Formula	Space group	Functional	Remark	Result
Au3La3As4	C2/m	r2SCAN+rVV10	-	cell volume (20 atoms) 508.0 Å³
Sr4Te3	R-3m	r2SCAN meta-GGA	-	unit cell volume (hexagonal axes) 870.9 Å³; number of formula units Z 3; volume per atom 41.47 Å³
Hg2Cd3S4Te	Imm2	GGA-PBEsol	-	volume of the unit cell 533.0 Å³; number of formula units Z 2; volume per atom 26.65 Å³
Ag3KTe2	C2/m	r2SCAN+rVV10	-	unit cell volume (Z = 4) 651.4 Å³
Sc2Fe3Si5	P4/mnc	r2SCAN meta-GGA	-	cell volume 534.0 Å³; number of atoms in the cell 40
AgCuY3	Cmcm	r2SCAN meta-GGA	-	volume of the conventional unit cell 492.2 Å³; number of atoms in the cell 20
TlAg3Cs2P2	R-3m	r2SCAN+rVV10	-	unit cell volume (hexagonal axes, Z = 3) 705.8 Å³
SnO	C2/m	DFT-LDA	-	unit cell volume 346.5 Å³; number of atoms in the cell 20
Ta4Ir5P5	I-4	HSE06 hybrid DFT	-	unit cell volume (Z = 2) 494.2 Å³
AlInHg	F-43m	SevenNet-0 (machine-learned potential)	-	cell volume V 307.3 Å³; number of formula units Z 4
Ag5SeF2	Cm	r2SCAN meta-GGA	-	unit cell volume 270.9 Å³; number of formula units Z 2
Ta2ThCaO8	C2	r2SCAN meta-GGA	-	cell volume (24 atoms) 311.0 Å³
In2B4N3P3	Cm	GGA-PBEsol	-	volume of the unit cell (Z = 2) 280.6 Å³
AuGeNbO5	R-3m	r2SCAN meta-GGA	-	volume of the conventional unit cell (hexagonal axes) 622.1 Å³; number of formula units Z 6
LiCs2SbBr6	Fm-3m	GGA-PBEsol	-	conventional cell volume 1320 Å³; number of atoms in the cell 40; volume per atom 33.00 Å³
YLuF6	Fm-3m	r2SCAN meta-GGA	-	unit-cell volume (32 atoms) 640.3 Å³
MoTa2Ti	P4_2/mmc	r2SCAN meta-GGA	-	unit cell volume 273.3 Å³; number of formula units Z 4
GaIn4P2As3	Imm2	GGA-PBEsol	-	cell volume 517.8 Å³; number of atoms in the cell 20
PuSi3	Pm-3m	MACE-MPA-0 (machine-learned potential)	not the ground state	cell volume V (Z = 1) 65.42 Å³
AlCo3Nb2	P4/mmm	MACE-MPA-0 (machine-learned potential)	-	unit cell volume (Z = 1) 80.81 Å³
In3AuCa3SiGe	P-6	r2SCAN meta-GGA	-	volume of the conventional unit cell (9 atoms) 210.0 Å³; volume per atom 23.33 Å³
ZrSi5Ge6	P3m1	GGA-PBEsol	-	conventional cell volume (12 atoms) 268.4 Å³
(HNO3)2(Cl2)	P21/c	r2SCAN+D4	-	cell volume 335.3 Å³; number of atoms in the cell 24
Ta4Hf	C2/m	MACE-MPA-0 (machine-learned potential)	-	conventional cell volume (Z = 2) 190.5 Å³
ThSi	Cmcm	GGA-PBE	-	volume of the conventional unit cell 194.7 Å³; number of formula units Z 4; volume per atom 24.34 Å³
Zn2Ge2P2SbAs	P1	WC	-	cell volume V (8 atoms) 178.2 Å³
VCuO3	Cmcm	HSE06 hybrid DFT	-	conventional cell volume (Z = 4) 285.0 Å³; volume per atom 14.25 Å³
defect chalcopyrite In2CdTe4	-	r2SCAN meta-GGA	-	unit cell volume (14 atoms) 508.8 Å³
Sn2LiNaI6	R3	HSE06 hybrid DFT	-	conventional cell volume (hexagonal axes) 1193 Å³; number of atoms in the cell 30
Zn2Be2AgP3	R-3m	r2SCAN meta-GGA	-	conventional cell volume (hexagonal axes, Z = 3) 390.2 Å³
ZnCu2SiS2Te2	Fmm2	SevenNet-0 (machine-learned potential)	-	unit-cell volume 723.0 Å³; number of atoms in the cell 32; volume per atom 22.60 Å³
In31GdO48	P2	r2SCAN meta-GGA	-	unit-cell volume 1054 Å³; number of atoms in the cell 80